{"compound": "Cs₂PdBi₂", "space_group": "Cmcm", "method": "r²SCAN", "volume per atom [A^3/atom]": 41.8}
{"compound": "Lu₂ScAlO₆", "space_group": "P-6m2", "method": "DFT-LDA", "hole effective mass mh* harmonically averaged over directions [m_0]": 1.304}
{"compound": "LiNi2FeO4", "space_group": "P4122", "method": "r2SCAN+U", "largest atomic magnetic moment [Bohr magnetons]": 3.96, "magnetisation μ0M [T]": 0.80, "ferromagnetic stabilization energy relative to the lowest competing magnetic order [meV per magnetic atom]": -92}
{"compound": "B2 cobalt monoaluminide", "system": "under biaxial strain of -1.6% in the (001) plane", "method": "GGA-PBE", "calculated Eg [eV]": 0.00, "experiment": "unstrained CoAl (Pm-3m): band gap 0 eV (metallic, no gap)"}